Crystal, Space group, Functional, Remark, Result
Fe2(SeO4)3, R-3, r2SCAN+U, -, incompressibility 47 GPa
"amorphous HfZrOxNy (Hf:Zr = 54:46, O:N = 67:33)", -, r2SCAN+rVV10, a learned potential made the glass, "vibrational specific heat (harmonic, T = 100 K) 0.130 J/g·K; vibrational specific heat (harmonic, T = 150 K) 0.195 J/g·K; vibrational specific heat (harmonic, T = 200 K) 0.246 J/g·K; vibrational specific heat (harmonic, T = 250 K) 0.284 J/g·K; vibrational specific heat (harmonic, T = 300 K) 0.312 J/g·K; vibrational specific heat (harmonic, T = 400 K) 0.347 J/g·K"